Computed values

GGA-PBEsol run on AgIn (space group P4mm, No. 99), initial structure: P4mm (remark: doubtful) finished: D(E) averaged from about 0.2 eV below to about 0.2 eV above E_F = 0.380 states/eV per atom